DFT results

Compound & Symmetry & Case & Functional & Remark & Result & observed \\
\hline
monoclinic Co$_4$Fe$_5$Ge & #12 & - & PBEsol+DMFT at 600 K with a fixed double counting & - & magnetic-ion PDOS normalized to the total DOS at the poorer DMFT gap edge (0 when the gap is absent or determined by a wide band) 0.00 % & - \\
rhombohedral magnesium carbodiimide & #166 & O$_{N}$ defect & HSE06 hybrid DFT & further charges may be stable & transition level (1+/1-) above E$_v$ 3.11 eV; transition level (1+/1-) below E$_c$ 1.97 eV; double acceptor level (1-/2-) above E$_v$ 4.57 eV; double acceptor level (1-/2-) below E$_c$ 0.51 eV; triple acceptor level (2-/3-) above E$_v$ 5.01 eV; triple acceptor level (2-/3-) below E$_c$ 0.07 eV & - \\
film of HfW$_2$(111) (Fd$\bar{3}$m) on CrBr$_3$(0001) (R$\bar{3}$) & - & - & r²SCAN+rVV10 with HSE06 band edges & this method failed a lab check: a barrier's change between two metals on one substrate & φ$_{Bn}$ 1.09 eV; φ$_{Bp}$ 1.91 eV & - \\
monoclinic Ac$_2$AgCsF$_8$ & #10 & - & r2SCAN meta-GGA & - & electron band mass 0.74 m₀ & - \\
monoclinic MoMg$_3$N$_4$ & #12 & holes & r²SCAN with spin–orbit coupling & - & Seebeck coefficient α for a doping density of 1e+18/cm³ at 900 K 657 μV/K; Seebeck coefficient α for a doping density of 1e+19/cm³ at 900 K 460 μV/K; Seebeck coefficient α for a doping density of 1e+20/cm³ at 900 K 267 μV/K; Seebeck coefficient α for a doping density of 1e+21/cm³ at 900 K 114 μV/K & - \\
tetragonal GaZn$_2$RhBa & #123 & - & r2SCAN meta-GGA & - & Ba-5d N(E$_F$) per eV per Ba atom 1.23; Rh-4d N(E$_F$) per eV per Rh atom 0.42; Zn-3d N(E$_F$) per eV per Zn atom 0.008; Ga-4s N(E$_F$) per eV per Ga atom 0.013; Ga-4p N(E$_F$) per eV per Ga atom 0.38 & - \\
monoclinic Cu$_3$Ba$_2$O$_6$ & #10 & - & r2SCAN meta-GGA & - & calculated direct band gap 0.19 eV & - \\
tetragonal MnMgRb$_2$F$_6$ & #123 & Mn$_{i}^{0}$ defect, supercell of 30 atoms & HSE06 hybrid DFT & not the ground state & calculated energy separation between the highest filled and lowest empty states 1.411 eV; total magnetic moment per cell 18 μ_B; largest local spin magnetic moment μ$_{spin}$ 4.447 μ_B & - \\
orthorhombic Ba$_5$Si$_2$N$_6$ & #19 & - & r2SCAN meta-GGA & - & powder SHG coefficient 5.68 pm/V; largest nonlinear optical coefficient d with fundamental and second harmonic polarised in the same direction 7.76 pm/V; Miller's ratio 0.047 pm/V & - \\
monoclinic niobium triselenide & #11 & - & r²SCAN+rVV10 & - & plasma frequency ω$_p$ 1.74 eV; root-mean-square Fermi velocity 3.91 ×10⁵ m/s; figure of merit ρ$_{0λ}$ 64.3 ×10⁻¹⁶ Ω m²; lowest plasma frequency ω$_p$ 0.48 eV; maximum plasma frequency 2.84 eV; resistivity × MFP along the best axis 24.5 ×10⁻¹⁶ Ω m² & plasma energy = 1.15 eV (along chain direction) \\
monoclinic Cd$_2$Mg$_2$Te$_3$S & #6 & - & r2SCAN meta-GGA & - & orientationally averaged effective hole mass (harmonic average) 0.343 m₀; Γ-point frequency of the computational cell's topmost phonon branch 314.2 1/cm; ΔH$_{mix}$ relative to MgCdTe$_2$ (Pm) and MgCdS$_2$ (Pm) 3.875 meV atom⁻¹ & - \\
monoclinic Pd$_2$O$_2$F$_3$ & #15 & - & r2SCAN meta-GGA & - & elastic constant C$_{11}$ 213 GPa; elastic constant C$_{12}$ 96.1 GPa; elastic constant C$_{13}$ 83.8 GPa; elastic constant C$_{22}$ 146 GPa; elastic constant C$_{23}$ 93.5 GPa; elastic constant C$_{33}$ 158 GPa & - \\
orthorhombic Ir$_2$VTaO$_8$ & #71 & -0.5% equibiaxial strain in (001) & N12 & - & mean atomic volume 10.5 Å³/atom & - \\
AgNiTe & P4/nmm & - & r2SCAN meta-GGA & - & mean atomic volume 18.6 Å³/atom & - \\
orthorhombic AlZn$_2$AuCa & #44 & - & r2SCAN meta-GGA & - & imaginary part of the interband dielectric function at 0.5 eV 56; imaginary part of the interband dielectric function at 0.75 eV 26; imaginary part of the interband dielectric function at 1 eV 26; imaginary part of the interband dielectric function at 1.25 eV 23; imaginary part of the interband dielectric function at 1.5 eV 19; imaginary part of the interband dielectric function at 2 eV 15 & - \\
tetragonal Pt$_5$Rh$_3$ & #123 & - & r2SCAN meta-GGA & - & Curie temp. 424 K; molecular-field ordering temperature 726 K; Curie-Weiss temperature θ$_{CW}$ 493 K; energy span of the magnon dispersion 856 meV & - \\